Calculated properties

Formula  Symmetry  experiment  Functional  r2SCAN band gap without spin-orbit coupling [eV]
sodium copper titanium sulfide (NaCuTiS3)  Pnma, no. 62  -  r²SCAN  0.29
lithium copper hafnium selenide (Li3CuHf2Se6)  C2/m, no. 12  -  r²SCAN  0.68
RbBiCu2Cl6  R-3  -  r²SCAN  2.33
Ga2Po5  I4/m, no. 87  -  r²SCAN  0.79
barium scandium oxide (Ba3Sc2O6)  I4/mmm, no. 139  -  r²SCAN  2.41
KSb5S8  Pc, no. 7  optical gap = 1.82 eV (crystalline)  r²SCAN  1.79
zinc indium fluoride (Zn3In2F8)  C2/m, no. 12  -  r²SCAN  2.91
Cs2SCl6  Fm-3m, no. 225  -  r²SCAN  2.38